Compound  Functional  Ideal work of separation (W_sep) [J/m²]  Shortest distance across the interface [Å]  Interface dipole potential [eV]
SnSe2(0001)/LaVO4(010) interface  r2SCAN+rVV10  0.291  2.88  -0.0411
trigonal La2O3(0001)/Ag3AsS4(010) interface  r2SCAN+rVV10  0.61  2.31  -0.57